baddeleyite-type titanium dioxide / r2SCAN+rVV10 / cell volume 115.0 Å³ / number of formula units Z 4
orthorhombic CuTaO3 (copper tantalum oxide) (space group Pnma) / DFT (r2SCAN) / cell volume (20 atoms) 224.2 Å³
hexagonal Ni2SnGe (nickel tin germanide) (space group P-6m2) / DFT (r2SCAN) / cell volume (4 atoms) 61.64 Å³
hexagonal Cr2GaB (chromium gallium boride) (space group P6_3/mmc) / hybrid DFT (HSE06) / cell volume 88.74 Å³ / number of atoms in the cell 8